La3MnAlS7(10-10) surface (No. 173), outermost layer half a layer of Mn, subsurface S, from the bulk band edges by r²SCAN -> surface IP 4.86 eV
CaSbS2F (No. 129) by HSE -> computed energy gap 0.24 eV
VMnRuAl (No. 216), Ru-99 Mossbauer data by r²SCAN -> isomer shift at Ru nuclei with respect to a metallic Ru absorber -0.10 mm/s, e²qQ for Ru 0.00 mm/s
SrZn2(AsO4)2 (No. 14), point defect Tm_Sr, defect formation energy minimized over growth conditions by r²SCAN with HSE06 band edges -> E_form (EF at midgap) 1.17 eV
delta′-SrSiO3, self-trapped hole (STH) by r²SCAN -> polaron stabilization energy 1.01 eV, level position above the VBM 2.61 eV, lattice distortion energy 1.60 eV
Nb4CN (No. 65) by HSE -> lowest optical phonon frequency at Γ (imaginary shown as negative) -85.81 cm-1
FeCoAl2 (No. 51), point defect Sn_Al (next to 2 Co and 6 Fe), 1 in every 16 substituted by SevenNet-0 (machine-learned potential) -> substitution energy 1.30 eV
ordered SnS0.5Te0.5(010) surface (No. 26), film 9.2 angstroms in thickness by HSE (remark: doubtful: the cells may differ in a second way, such as a distortion that only some of them made, so their differences needn't come from the stated change) -> computed energy gap 1.22 eV